Rb2B12H12 in Fm-3
functional: r2SCAN
electric field gradient Vzz at Rb: 0.00 ×10²¹ V/m²
electric field gradient Vzz at B: -0.72 ×10²¹ V/m²
B-site field-gradient asymmetry parameter: 0.06
magnitude of the B quadrupole coupling constant: 0.706 MHz
highest B NQR frequency: 0.353 MHz
electric field gradient Vzz at H: 1.97 ×10²¹ V/m²

tetragonal YPtZnAl2 in I4mm
functional: r2SCAN
electric field gradient Vzz at Al: 1.72 ×10²¹ V/m²
Al-site field-gradient asymmetry parameter: 0.16
magnitude of the Al quadrupole coupling constant: 6.09 MHz
highest Al NQR frequency: 1.82 MHz

tetragonal Ra2MnTaO6 in I4/mmm
functional: r²SCAN+U
electric field gradient Vzz at Ta: -28.9 ×10²¹ V/m²
Ta-site field-gradient asymmetry parameter: 0.00
magnitude of the Ta quadrupole coupling constant: 2217 MHz
highest Ta NQR frequency: 475 MHz

tetragonal AcZn2VN4 in I-42m
functional: r2SCAN
electric field gradient Vzz at V: -4.34 ×10²¹ V/m²
V-site field-gradient asymmetry parameter: 0.00
magnitude of the V quadrupole coupling constant: 5.45 MHz
highest V NQR frequency: 1.17 MHz
electric field gradient Vzz at N: 3.48 ×10²¹ V/m²
N-site field-gradient asymmetry parameter: 0.64

orthorhombic CaIrIn in Pnma
functional: r2SCAN
electric field gradient Vzz at Ca: 1.53 ×10²¹ V/m²
Ca-site field-gradient asymmetry parameter: 0.35
magnitude of the Ca quadrupole coupling constant: 1.51 MHz
highest Ca NQR frequency: 0.319 MHz
electric field gradient Vzz at In: -6.53 ×10²¹ V/m²
In-site field-gradient asymmetry parameter: 0.47

tetragonal Ti3Nb2Rh2 in I4/mmm
functional: r2SCAN
electric field gradient Vzz at Nb: 5.77 ×10²¹ V/m²
Nb-site field-gradient asymmetry parameter: 0.00
magnitude of the Nb quadrupole coupling constant: 44.7 MHz
highest Nb NQR frequency: 7.44 MHz
electric field gradient Vzz at Rh: -6.81 ×10²¹ V/m²
Rh-site field-gradient asymmetry parameter: 0.00

triclinic BaCd2Si3O9 in P-1
functional: r2SCAN
electric field gradient Vzz at Ba: 13.2 ×10²¹ V/m²
Ba-site field-gradient asymmetry parameter: 0.78
magnitude of the Ba quadrupole coupling constant: 75.1 MHz
highest Ba NQR frequency: 41.2 MHz

tetragonal SrNiGeSi2 in I4mm
functional: r2SCAN
electric field gradient Vzz at Si: 5.48 ×10²¹ V/m²
Si-site field-gradient asymmetry parameter: 0.02

monoclinic PbBeSiO4 in Cm
functional: r2SCAN
electric field gradient Vzz at Pb: -17.4 ×10²¹ V/m²
Pb-site field-gradient asymmetry parameter: 0.10
electric field gradient Vzz at Be: -0.111 ×10²¹ V/m²
Be-site field-gradient asymmetry parameter: 0.54
magnitude of the Be quadrupole coupling constant: 0.142 MHz
highest Be NQR frequency: 0.074 MHz

tetragonal BaCuAgSb2 in I-4m2
functional: r²SCAN+rVV10
electric field gradient Vzz at Ba: 0.76 ×10²¹ V/m²
Ba-site field-gradient asymmetry parameter: 0.00
magnitude of the Ba quadrupole coupling constant: 4.31 MHz
highest Ba NQR frequency: 2.15 MHz
electric field gradient Vzz at Cu: -0.66 ×10²¹ V/m²
Cu-site field-gradient asymmetry parameter: 0.00

BaAuSn4 in Cmcm
functional: r2SCAN
electric field gradient Vzz at Ba: 4.49 ×10²¹ V/m²
Ba-site field-gradient asymmetry parameter: 0.35
magnitude of the Ba quadrupole coupling constant: 25.6 MHz
highest Ba NQR frequency: 13.1 MHz

monoclinic Sr2FeReO6 (strontium iron rhenium oxide) in C2/m
functional: r²SCAN+U
electric field gradient Vzz at Re: -2.83 ×10²¹ V/m²
Re-site field-gradient asymmetry parameter: 0.36
magnitude of the Re quadrupole coupling constant: 133 MHz
highest Re NQR frequency: 38.8 MHz

monoclinic Ca3Al2N4 in C2/m
functional: r2SCAN
electric field gradient Vzz at Al: -4.20 ×10²¹ V/m²
Al-site field-gradient asymmetry parameter: 0.20
magnitude of the Al quadrupole coupling constant: 14.9 MHz
highest Al NQR frequency: 4.43 MHz

tetragonal PdPt4Sb2 in P4/mmm
functional: r2SCAN
electric field gradient Vzz at Pd: -7.73 ×10²¹ V/m²
Pd-site field-gradient asymmetry parameter: 0.00
magnitude of the Pd quadrupole coupling constant: 123 MHz
highest Pd NQR frequency: 37.0 MHz

C4H12N2O6V2 in P21/c
functional: r²SCAN+U+rVV10
electric field gradient Vzz at N: -2.71 ×10²¹ V/m²
N-site field-gradient asymmetry parameter: 0.66
magnitude of the N quadrupole coupling constant: 1.34 MHz
highest N NQR frequency: 1.23 MHz
electric field gradient Vzz at V: -3.72 ×10²¹ V/m²
V-site field-gradient asymmetry parameter: 0.42

hexagonal Zr2Cu3Al in P6_3/mmc
functional: r2SCAN
electric field gradient Vzz at Zr: 0.39 ×10²¹ V/m²
Zr-site field-gradient asymmetry parameter: 0.00
magnitude of the Zr quadrupole coupling constant: 1.65 MHz
highest Zr NQR frequency: 0.496 MHz
electric field gradient Vzz at Cu: 0.56 ×10²¹ V/m²
Cu-site field-gradient asymmetry parameter: 0.46